First-principles data

When Y2AuZn in P4/mmm is calculated with r2SCAN meta-GGA, the intraband plasma frequency is 3.97 eV, the vF,rms is 5.06 ×10⁵ m/s, the resistivity–mean free path product (ρλ) is 17.0 ×10⁻¹⁶ Ω m², the min. plasma freq. is 3.64 eV, the largest principal plasma frequency is 4.57 eV and the best-axis ρλ is 14.0 ×10⁻¹⁶ Ω m².
We ran HSE06+SOC on free carriers (electrons) in Y4C7 in P2_1/c and found that its absolute Seebeck coefficient S(T = 600 K) at doping level N = 1e+18 cm⁻³ is -211 μV/K, its absolute Seebeck coefficient S(T = 600 K) at doping level N = 1e+19 cm⁻³ is -270 μV/K and its absolute Seebeck coefficient S(T = 600 K) at doping level N = 1e+20 cm⁻³ is -111 μV/K.
We ran r2SCAN+SOC on KSrYB2O6 in P2_1/m and found that its valence-band spin splitting is 0.00 meV, its VB spin-splitting coefficient α is 0.00 eV Å, its spin splitting of the conduction band is 0.00 meV and its linear spin-splitting coefficient of the conduction band is 0.00 eV Å.
We ran r2SCAN meta-GGA on Mo14WNb in P4/mmm and found that its unscreened free-carrier plasma energy ħω_p is 7.13 eV, its energy of the lowest plasmon mode is 11.12 eV, its opaque-surface solar absorptance α_sol is 34 %, its VLT (10 nm film) is 14 %, its width of the hyperbolic region is 0.00 eV and its mean ε2 over 800–2500 nm (interband only, no Drude term) is 24.
When Na2Co2(C2O4)3·2H2O in P2_1/c is calculated with r2SCAN+U+rVV10, the distance to the convex hull is 76 meV per atom and the mass density is 2.53 g cm⁻³.
We ran r2SCAN meta-GGA on BaNiPtGe2 in I-4m2 and found that its intraband plasma frequency is 4.47 eV, its vF,rms is 5.36 ×10⁵ m/s, its resistivity–mean free path product (ρλ) is 13.9 ×10⁻¹⁶ Ω m², its min. plasma freq. is 3.30 eV, its largest principal plasma frequency is 4.96 eV and its best-axis ρλ is 10.8 ×10⁻¹⁶ Ω m².
When a (001)-oriented LaAsS surface in Pnma (top layer LaS, then As) is calculated with r2SCAN meta-GGA, the surface energy γ is 1.03 J m-2.
We ran r2SCAN+rVV10 on cubic CdTe(110)/orthorhombic MoO3(100) and found that its work of separation is 0.18 J m-2, its shortest interatomic distance across the interface is 3.17 angstrom and its interface dipole potential is -1.13 eV.